Calculated properties

Zr4CoBi (space group P21/m) by DFT-r2SCAN -> free-carrier plasma frequency 1.78 eV, root-mean-square Fermi velocity 1.77 ×10⁵ m/s, bulk resistivity × electron mean free path 31.0 ×10⁻¹⁶ Ω m², smallest intraband plasma frequency 1.41 eV, largest principal value of ω_p 2.17 eV, resistivity scaling figure of merit ρλ for the best axis 23.8 ×10⁻¹⁶ Ω m²